With r2SCAN, we obtain for Pd5InP (space group P4/mmm) a conventional cell volume (7 atoms) of 108.5 Å³ and a volume per atom of 15.50 Å³.
Calculations on Al6P5As (space group C222) with PET-OMAD-S (machine-learned potential) yield a conventional cell volume (24 atoms) of 500.1 Å³.
Calculations on NiPtFeTi (space group Pmmm, no. 47) with LDA yield a conventional cell volume (4 atoms) of 49.21 Å³.
With r2SCAN, we obtain for Tc2MnB3 (space group Pnma) a conventional cell volume of 227.3 Å³ and a number of atoms in the cell of 24.
Calculations on rock-salt hafnium nitride (space group Fm-3m, no. 225) with r2SCAN yield a conventional cell volume of 91.80 Å³, a number of atoms in the cell of 8 and a volume per atom of 11.48 Å³.
With r2SCAN, we obtain for HgV$_3$N$_2$ (space group P6$_3$/mmc, no. 194) a conventional cell volume (Z = 2) of 137.4 Å³.
With vdW-DF2, we obtain for α-CsPbI3 (space group Pm-3m) a conventional cell volume (5 atoms) of 273.5 Å³.
With PBEsol, we obtain for HfZr2TiN4 (space group P-6m2) a conventional cell volume of 88.73 Å³ and a number of atoms in the cell of 8.
Calculations on Cu$_3$Na$_3$P$_2$S$_8$ (space group P1, no. 1) with PET-OMat-S (machine-learned potential) yield a conventional cell volume of 330.9 Å³ and a number of formula units Z of 1.
With HISS, we obtain for La2ScInN (space group P4/mmm) a conventional cell volume (5 atoms) of 122.2 Å³.
With r2SCAN, we obtain for SnGa$_4$Zn$_4$ (space group C2/m, no. 12) a conventional cell volume (18 atoms) of 318.6 Å³.
With MACE-MPA-0 (machine-learned potential), we obtain for GaIn3As4 (space group R3m) a conventional cell volume (hexagonal axes) of 679.6 Å³ and a number of formula units Z of 3.